compound; space group; case; functional; remark; result
trigonal Cs2SnF6; P-3m1; -; r²SCAN's bands fitted to HSE06's (with spin-orbit coupling); -; band gap of the bands used, in HSE06 with spin-orbit coupling 7.98 eV
triclinic CaMn2(P2O7)2; P1; -; r²SCAN+U; -; "effective density of valence states at 300 K 1.7e+20 per cm³; distance to the next valence band of its spin 0.11 eV; distance to the valence top of the other spin 0.24 eV"
orthorhombic Mg5MnPt6; Immm; V_Pt⁰ defect (next to 7 Mg, 1 Mn and 4 Pt), simulation box of 24 atoms; r2SCAN; -; "density of states within about 0.4 eV of the Fermi level 0.260 states/eV per atom; spin polarisation near the Fermi level -8.40 %; net spin moment of the cell 9.038 μB; largest spin moment on one atom 4.226 μB"
triclinic AmB2O4Cl; P-1; -; r2SCAN; -; mean electron effective mass 30.00 electron masses
cubic Y2O3; -; Na_Y defect, 8a site (0, 0, 0), most favorable growth conditions for the defect; r²SCAN with HSE06 band edges; further charges may be stable; formation energy with Fermi level in mid gap 0.42 eV
cubic LaTiO3; Pm-3m; -; r²SCAN+U; -; "field gradient Vzz (La) 0.00 ×10²¹ V/m²; field gradient Vzz (Ti) 0.00 ×10²¹ V/m²; field gradient Vzz (O) -1.69 ×10²¹ V/m²; field gradient's asymmetry (O) 0.00; quadrupole coupling size (O) 1.05 MHz; highest NQR line (O) 0.315 MHz"
tetragonal BaIrAl6; P4/mmm; -; r2SCAN; -; "plasma frequency 4.74 eV; rms Fermi velocity 6.98 ×10⁵ m/s; resistivity times mean free path 16.0 ×10⁻¹⁶ Ω m²; lowest plasma frequency 3.30 eV; highest plasma frequency 5.31 eV; resistivity times mean free path along best axis 12.9 ×10⁻¹⁶ Ω m²"
Cu6Au12Ge; R-3; -; r2SCAN; -; "field gradient Vzz (Cu) 0.46 ×10²¹ V/m²; field gradient's asymmetry (Cu) 0.81; quadrupole coupling size (Cu) 2.45 MHz; highest NQR line (Cu) 1.35 MHz; field gradient Vzz (Ge) -1.56 ×10²¹ V/m²; field gradient's asymmetry (Ge) 0.00"
tetragonal GdZn12; I4/mmm; -; r2SCAN; -; resistivity times mean free path along worst axis 24.2 ×10⁻¹⁶ Ω m²
tetragonal Ti5CrRh4; P4/mmm; -; r2SCAN; -; formation energy -0.65 eV per atom
orthorhombic Ba2GeS4; Pnma; -; HSE06; -; "theoretical least direct gap 3.36 eV; theoretical band gap with spin-orbit coupling 3.35 eV"
rhombohedral Sc2AuSe; R-3m; -; r2SCAN; -; theoretical band gap 0.00 eV
Be2GeSiP4; I-4; O on P's site; r²SCAN with HSE06 band edges; -; "zero phonon line (electron capture at charge +1) 1.00 eV; relaxation energy (electron capture at charge +1) 0.34 eV; mean phonon energy (electron capture at charge +1) 35 meV; lower bound on the Huang Rhys factor (electron capture at charge +1) 10.0; classical barrier to nonradiative capture (electron capture at charge +1) 0.32 eV; emission peak if radiative (electron capture at charge +1) 0.66 eV"
hexagonal MgNb2N3; P63/mmc; -; r2SCAN; -; volume 10.5 Å³ per atom
La2TcO5; I4/m; -; r2SCAN; -; "nearest neighbours (Tc–O) 1.92 Å; nearest neighbours (La–O) 2.41 Å"
orthorhombic SrYCuSeS2; Cmcm; -; r2SCAN; -; "energy above hull 16 meV/atom; cohesive energy 4.93 eV/atom; density 4.58 g/cm³"